Computed values

Task: estimate the r²SCAN result for YCoSi3 (Cmmm).
Answer: unit cell volume (Z = 4) 325.0 Å³

Task: estimate the HSE06+D3(BJ) result for the rhenium tungsten zirconium sulfide ReWZr₂S₈ (P3m1).
Answer: volume of the unit cell (12 atoms) 226.4 Å³

Q: What does r²SCAN give for NaAgO (I4/mmm)?
A: The unit cell volume (24 atoms) is 408.7 Å³.

Task: estimate the GGA-PBE result for the cesium rubidium chloride Cs₂RbCl₃ (I4/mmm).
Answer: volume of the conventional unit cell (Z = 2) 506.6 Å³

Task: estimate the PBE+D3(BJ) result for VReS₂Te₂ (P-6m2).
Answer: volume of the unit cell 112.4 Å³ and number of formula units Z 1

Q: What does vdW-DF2 give for the niobium molybdenum silicide Nb₂MoSi₂ (P4/mbm)?
A: The unit cell volume is 163.1 Å³ and the number of formula units Z is 2.

Q: What does HSE06 give for intermetallic Ag₃Zn₂Al (Cmmm)?
A: The cell volume V (Z = 2) is 192.7 Å³.

Q: What does r²SCAN give for the potassium silver titanium oxide K₃AgTi₂O₆ (Amm2)?
A: The unit cell volume is 366.0 Å³, the number of formula units Z is 2 and the volume per atom is 15.25 Å³.

Q: What does r2SCAN+U give for the cesium thallium iron fluoride Cs₂TlFeF₆ (Fm-3m)?
A: The volume of the unit cell (40 atoms) is 785.2 Å³.

Task: estimate the r2SCAN+rVV10 result for CsSe₃S₃ (P-1).
Answer: unit cell volume 868.3 Å³ and number of atoms in the cell 28

Task: estimate the GGA-PBE result for the lutetium scandium aluminum oxide LuScAl₂O₆ (P-3m1).
Answer: unit cell volume (10 atoms) 110.9 Å³ and volume per atom 11.09 Å³

Task: estimate the BLYP result for cotunnite-type tin(II) chloride (remark: it relaxed far from the starting structure).
Answer: conventional cell volume (Z = 4) 640.1 Å³

Task: estimate the r2SCAN+rVV10 result for In3Se4 (R-3m).
Answer: unit-cell volume (hexagonal axes) 1671 Å³ and number of atoms in the cell 63

Task: estimate the r2SCAN+SOC result for intermetallic Sc₄PtAg₃ (P4/mmm).
Answer: conventional cell volume (Z = 1) 154.5 Å³

Q: What does r²SCAN give for Ba2CuSi (Cmcm)?
A: The unit cell volume is 451.8 Å³ and the number of formula units Z is 4.

Q: What does HSE06 give for intermetallic Sc₄PtAuAg₆ (I4mm)?
A: The volume of the conventional unit cell (24 atoms) is 444.3 Å³.

Task: estimate the r²SCAN result for Ti4Ru (R-3m).
Answer: volume of the unit cell (hexagonal axes) 238.9 Å³, number of formula units Z 3 and volume per atom 15.93 Å³

Q: What does r²SCAN give for intermetallic MgAu₄ (Imma)?
A: The volume of the conventional unit cell (20 atoms) is 354.8 Å³ and the volume per atom is 17.74 Å³.

Q: What does r²SCAN give for CsWO₂N (Pbcm)?
A: The conventional cell volume is 425.8 Å³ and the number of atoms in the cell is 20.

Q: What does MACE-MPA-0 (machine-learned potential) give for InAuO (P4/mmm)?
A: The volume of the unit cell (3 atoms) is 53.62 Å³ and the volume per atom is 17.87 Å³.

Q: What does HSEsol give for the copper indium aluminum telluride CuIn₄AlTe₈ (P-42m)?
A: The unit-cell volume is 459.6 Å³ and the number of atoms in the cell is 14.

Task: estimate the GFN1-xTB (tight binding) result for CSi₃ (P-4m2).
Answer: volume of the conventional unit cell 64.15 Å³ and number of atoms in the cell 4

Q: What does HISS+SOC give for lithium uranate (I4/mmm)?
A: The volume of the conventional unit cell is 190.0 Å³ and the number of formula units Z is 2.

Task: estimate the r²SCAN result for BaCoTe3 (P21/m).
Answer: cell volume (40 atoms) 1264 Å³